Calculated properties

r²SCAN+rVV10 gives I-Cu2WSe4 a root-mean-square displacement of Cu along one axis at 298 K of 0.125 angstrom, a root-mean-square displacement of W along one axis at 298 K of 0.092 angstrom and a root-mean-square displacement of Se along one axis at 298 K of 0.117 angstrom.
r²SCAN gives CaBe2As2 [#164] a root-mean-square displacement of Ca along one axis at 298 K of 0.087 angstrom, a root-mean-square displacement of Be along one axis at 298 K of 0.097 angstrom and a root-mean-square displacement of As along one axis at 298 K of 0.075 angstrom.
r²SCAN gives A-type Lu2O3 [#164] a root-mean-square displacement of Lu along one axis at 298 K of 0.071 angstrom and a root-mean-square displacement of O along one axis at 298 K of 0.087 angstrom.
r²SCAN+rVV10 gives Sn2WO5 [#14] a root-mean-square displacement of Sn along one axis at 298 K of 0.111 angstrom, a root-mean-square displacement of W along one axis at 298 K of 0.089 angstrom and a root-mean-square displacement of O along one axis at 298 K of 0.115 angstrom.
r²SCAN gives NaAgZr2F11 [#2] a root-mean-square displacement of Na along one axis at 298 K of 0.165 angstrom, a root-mean-square displacement of Ag along one axis at 298 K of 0.105 angstrom, a root-mean-square displacement of Zr along one axis at 298 K of 0.104 angstrom and a root-mean-square displacement of F along one axis at 298 K of 0.166 angstrom.
r²SCAN predicts that beta-Li2TiO3 [C2/c] has a root-mean-square displacement of Li along one axis at 298 K of 0.122 angstrom, a root-mean-square displacement of Ti along one axis at 298 K of 0.080 angstrom and a root-mean-square displacement of O along one axis at 298 K of 0.072 angstrom.
r²SCAN+U predicts that Sr4MnTiO8 [#65] has a root-mean-square displacement of Sr along one axis at 298 K of 0.073 angstrom, a root-mean-square displacement of Mn along one axis at 298 K of 0.053 angstrom, a root-mean-square displacement of Ti along one axis at 298 K of 0.060 angstrom and a root-mean-square displacement of O along one axis at 298 K of 0.080 angstrom.
r²SCAN predicts that W3Mo [#123] has a root-mean-square displacement of W along one axis at 298 K of 0.046 angstrom and a root-mean-square displacement of Mo along one axis at 298 K of 0.047 angstrom.
r²SCAN predicts that LiBa2ReN4 [P21/m] has a root-mean-square displacement of Li along one axis at 298 K of 0.118 angstrom, a root-mean-square displacement of Ba along one axis at 298 K of 0.093 angstrom, a root-mean-square displacement of Re along one axis at 298 K of 0.072 angstrom and a root-mean-square displacement of N along one axis at 298 K of 0.101 angstrom.
r²SCAN gives NaCdPO4 [#62] a root-mean-square displacement of Na along one axis at 298 K of 0.117 angstrom, a root-mean-square displacement of Cd along one axis at 298 K of 0.085 angstrom, a root-mean-square displacement of P along one axis at 298 K of 0.075 angstrom and a root-mean-square displacement of O along one axis at 298 K of 0.098 angstrom.
r²SCAN predicts that PdBi [#194] has a root-mean-square displacement of Pd along one axis at 298 K of 0.111 angstrom and a root-mean-square displacement of Bi along one axis at 298 K of 0.104 angstrom.
r²SCAN gives AlCrS3 [#62] a root-mean-square displacement of Al along one axis at 298 K of 0.097 angstrom, a root-mean-square displacement of Cr along one axis at 298 K of 0.083 angstrom and a root-mean-square displacement of S along one axis at 298 K of 0.092 angstrom.